hybrid DFT (HSE06) gives interstitial F (F_i) in zinc-blende Si0.5Ge0.5 [F-43m, #216] (compositionally ordered alloy) (remark: F_i can rearrange into a lower defect; shallow levels aren't counted) a lowest stable charge state q_min of -1 e.

r2SCAN+U and HSE06 gives NiFeGaO4 [P4122, #91] a largest longitudinal piezoelectric stress constant of 0.00 C/m2, a max. longitudinal piezo coefficient d of 0.0 pC/N, a max. shear d coefficient of 0.0 pC/N, an absolute hydrostatic piezoelectric constant dh of 0.0 pC/N, a largest longitudinal piezoelectric voltage constant of 0.0 mV m/N and a largest squared electromechanical coupling coefficient for thickness vibration of 0.0 %.

r2SCAN+rVV10 predicts that LaY4Te5 [Immm] has a lightness (L*) of 57, a CIELAB a* of 17, a CIELAB b* (+ yellow, − blue) of 29 and a chroma (C*ab) of 34.

DFT (r2SCAN) gives the (0001) surface of Hf [P63/mmc] (ending in Hf over Hf) an averaged surface energy E_surf of 1.85 J/m2 and an average isotropic surface stress (positive = tensile) of 1.6 N/m.